{"formula": "niobium palladium germanide NbPd4Ge", "sg": "#15", "xc": "r2SCAN meta-GGA", "Nb 4d electron count per atom (filled states)": 4.1, "occupied Nb 4d band centre relative to E_F [eV]": -2.81, "Pd 4d electron count per atom (filled states)": 9.2, "occupied Pd 4d band centre relative to E_F [eV]": -3.42, "Ge 4s electron count per atom (filled states)": 1.4, "occupied Ge 4s band centre relative to E_F [eV]": -9.46}
{"formula": "aluminum oxide Al23O7", "sg": "#156", "xc": "GGA-PBEsol", "bulk elastic modulus [GPa]": 106}